DFT results

## Ti2CN [P4/mmm]
GGA-PBEsol results
cell volume (4 atoms): 38.32 Å³
volume per atom: 9.581 Å³

## cubic TaNiGa [F4̄3m]
r2SCAN+rVV10 results
cell volume: 183.5 Å³
number of atoms in the cell: 12

## tetragonal PtGaSi [P4/nmm]
GGA-PBEsol results
cell volume (6 atoms): 99.32 Å³
volume per atom: 16.55 Å³

## YCuGa [C2/m]
r²SCAN results
cell volume: 226.1 Å³
number of atoms in the cell: 12
volume per atom: 18.84 Å³

## hexagonal Mo₉Se₁₁ [P6₃/m]
r²SCAN results
cell volume: 964.8 Å³
number of atoms in the cell: 40

## hexagonal CaCdPH [P6₃mc]
r2SCAN-L results
cell volume: 151.8 Å³
number of atoms in the cell: 8
volume per atom: 18.97 Å³

## orthorhombic Sr₂EuAs₄ [Fdd2]
r²SCAN results
cell volume (56 atoms): 1566 Å³
volume per atom: 27.96 Å³

## tetragonal Na₂MgSiS₄ [I4̄2m]
HSE results
cell volume (16 atoms): 324.9 Å³

## monoclinic Na₂HgSiS₃Se [Cm]
r²SCAN results
cell volume (Z = 2): 374.0 Å³
volume per atom: 23.37 Å³

## orthorhombic NaGeB₆ [Cmce]
r²SCAN results
cell volume (Z = 8): 613.1 Å³

## hexagonal MnCuGa [P6̄2m]
r²SCAN results
cell volume: 123.8 Å³
number of atoms in the cell: 9

## monoclinic Sn₃Ge₄SeTe₆ [Cm]
GGA-PBEsol results
cell volume: 773.8 Å³
number of atoms in the cell: 28